First-principles data

Compound	Symmetry	Method	Result
C2Ca2Mn2N	C2/m	r2SCAN	unit cell volume 189.4 Å³; number of atoms in the cell 14
HgMgSe3Zn	P3m1	r2SCAN	unit cell volume 156.7 Å³; number of atoms in the cell 6
Cs2F7KV	P4/mbm	PBE+U	volume of the unit cell 453.4 Å³; number of formula units Z 2
B2In2O10Si3	Fdd2	r2SCAN	cell volume V 1885 Å³; number of atoms in the cell 136
BaIrRhB2	F222	vdW-DF-cx	volume of the unit cell (20 atoms) 342.6 Å³
RaZn2	P6/mmm	r2SCAN	unit-cell volume 90.33 Å³; number of formula units Z 1
Br3Cl	Amm2	rev-vdW-DF2	conventional cell volume (8 atoms) 239.6 Å³; volume per atom 29.95 Å³
ScSe2Tl	P63/mmc	PET-OMAD-S (machine-learned potential)	conventional cell volume 199.0 Å³; number of atoms in the cell 8
Ba3P3Ru	P1	r2SCAN	volume of the unit cell (Z = 8) 1557 Å³
ordered Hg0.5Cd0.5Te	R3m	r2SCAN+rVV10	cell volume V (hexagonal axes, 12 atoms) 416.0 Å³; volume per atom 34.67 Å³
AsEu2Na3Sb2Sr	Amm2	r2SCAN+rVV10	unit cell volume 523.3 Å³; number of atoms in the cell 18; volume per atom 29.07 Å³
AuCl8FeLi4	Cmmm	r2SCAN+U	unit cell volume 580.4 Å³; number of formula units Z 2
δ-tungsten mononitride	-	vdW-DF-cx	unit-cell volume (Z = 1) 20.28 Å³
La6OSTe4	C2/m	PBEsol	unit cell volume (Z = 2) 673.7 Å³
Cd4Te3S	P-43m	PET-OMAD-S (machine-learned potential)	volume of the conventional unit cell 253.3 Å³; number of formula units Z 1
S2Se3TeZn6	Pm	MACE-MPA-0 (machine-learned potential)	unit cell volume 280.8 Å³; number of atoms in the cell 12; volume per atom 23.40 Å³
BNiV	Cmcm	r2SCAN	volume of the unit cell 113.6 Å³; number of formula units Z 4; volume per atom 9.470 Å³
Br8Cl7Ga8Sb	C2	rev-vdW-DF2	unit-cell volume 1469 Å³; number of formula units Z 2
Cu2SbZr	P63/mmc	AM05	volume of the conventional unit cell (Z = 2) 134.0 Å³; volume per atom 16.74 Å³
AuPd3	Imm2	r2SCAN	volume of the conventional unit cell 125.1 Å³; number of atoms in the cell 8
ordered Li0.5Na0.5Al0.5Ga0.5S2	I-4	r2SCAN	volume of the unit cell 344.4 Å³; number of atoms in the cell 16
CoPt	Pm-3m	r2SCAN	unit cell volume 27.67 Å³; number of formula units Z 1; volume per atom 13.84 Å³
O6SnV2	C2/c	r2SCAN	unit cell volume 407.6 Å³; number of atoms in the cell 36
AuPd	P-6m2	LDA	volume of the unit cell (2 atoms) 30.90 Å³